Computed values

Sr2Ni3CuSn4 (P-4m2), 119Sn Mössbauer spectrum; r2SCAN; mean isomer shift δ with respect to CaSnO$_{3}$ or SnO$_{2}$ 1.81 mm/s
Zn$_{5}$CdO$_{6}$ (C222, orthorhombic); BEEF-vdW (remark: doubtful: it includes the strain energy of another functional's geometry); heat of formation -1.38 eV/atom